Computed values

* In1 N1 Zr2 in P63/mmc: DFT (r2SCAN) cell volume V (Z = 2) 139.8 Å³
* C3 Ti1 Zr2 in P-3m1: PET-OMat-S (machine-learned potential) unit-cell volume (Z = 1) 72.73 Å³
* Ga2 Pt2 Zn1 in P-3m1: HISS+SOC unit cell volume (Z = 1) 80.19 Å³
* Ag2 Co4 Mo1 Ti1 in P-4m2: MACE-MPA-0 (machine-learned potential) unit cell volume 108.6 Å³, number of atoms in the cell 8
* Hf1 Na1 Nb1 O6 Sr1 in F-43m: SOGGA11 unit-cell volume 536.5 Å³, number of atoms in the cell 40
* As1 Ga5 P4 in I-4m2: DFT (r2SCAN) cell volume V (20 atoms) 414.4 Å³, volume per atom 20.72 Å³
* TaMoIrRh in Pmmm: PET-OMat-S (machine-learned potential) volume of the conventional unit cell 61.64 Å³, number of atoms in the cell 4
* In2Al2N3P in Pmm2: DFT (r2SCAN) unit-cell volume (8 atoms) 119.2 Å³
* dhcp Al: DFT-PBE unit cell volume (4 atoms) 66.17 Å³, volume per atom 16.54 Å³
* Ca2 Nb1 O6 Pd1 in P21/m: DFT (r2SCAN) cell volume V (Z = 2) 241.8 Å³
* Ba4LiAg3P4 in Imm2: DFT-PBEsol unit cell volume (24 atoms) 597.9 Å³
* Bi1 F7 Rb1 Sb1 in Pmn21: DFT (r2SCAN) unit-cell volume 352.0 Å³, number of formula units Z 2, volume per atom 17.60 Å³
* rhombohedral perovskite BiAlO3: DFT (LDA) cell volume V (hexagonal axes, 30 atoms) 318.3 Å³
* B1 In1 Sb2 in R3m: r2SCAN+SOC unit cell volume (hexagonal axes, 24 atoms) 602.3 Å³, volume per atom 25.09 Å³
* Br8 Hg2 Rb1 Ti1 in P-1: r2SCAN+U+rVV10 cell volume (Z = 1) 387.6 Å³
* Cu1 K1 S1 in Pnma: DFT (r2SCAN) unit cell volume (Z = 4) 352.6 Å³
* NiCu4 in C2/m: DFT (r2SCAN) cell volume (Z = 2) 111.9 Å³, volume per atom 11.19 Å³
* Cu1 Ga1 S4 Zn2 in I-4: DFT (r2SCAN) unit-cell volume (16 atoms) 305.3 Å³, volume per atom 19.08 Å³
* InSiHSe4 in P2: r2SCAN+rVV10 volume of the conventional unit cell 344.3 Å³, number of formula units Z 2
* S1 Se1 Zn2 in Pmc21: DFT (r2SCAN) unit cell volume 169.0 Å³, number of formula units Z 2
* N5 Nb2 Sr1 Ti1 in P21/m: r2SCAN+rVV10 volume of the conventional unit cell 944.6 Å³, number of formula units Z 8
* Al5 Au2 Mg3 in C2/m: DFT (r2SCAN) unit cell volume 2899 Å³, number of formula units Z 16, volume per atom 18.12 Å³
* S5 Se3 V2 W2 in P3m1: PBE+D3(BJ) unit cell volume 215.2 Å³, number of atoms in the cell 12
* F1 Li3 Te1 in Pm-3m: DFT-PBEsol volume of the conventional unit cell 72.32 Å³, number of formula units Z 1